Calculated properties

[r2SCAN+rVV10] PtPdBa₄ in C2/m, monoclinic: single-crystal elastic constant C46 = -2.1 GPa
[r2SCAN+rVV10] PtCoO₂ (01-12) [R-3m]/TaRuSb (110) [F-43m] stack (remark: this method failed a lab check: work of separation): ideal work of separation = 3.04 J/m²
[MACE-MPA-0 (machine-learned potential)] ordered Pd₂Ge₀.₅Si₀.₅ in P4/mmm, tetragonal: incompressibility = 130 GPa
[r2SCAN+rVV10] C10H5Cl4NS2 in P21: average atomic basin volume of carbon from Bader analysis = 10.0 Å³, average atomic basin volume of hydrogen from Bader analysis = 6.3 Å³, average atomic basin volume of nitrogen from Bader analysis = 15.2 Å³, average atomic basin volume of sulfur from Bader analysis = 24.5 Å³, average atomic basin volume of chlorine from Bader analysis = 29.4 Å³